First-principles data

Task: estimate the r2SCAN result for AgCu8Se6 (space group R-3).
Answer: λ at the reflectance dip 610 nm and dip reflectivity R$_{dip}$ 21 %

Q: What does r2SCAN give for Sc3Al (space group P63/mmc)?
A: The λ at the reflectance dip is 470 nm and the dip reflectivity R$_{dip}$ is 43 %.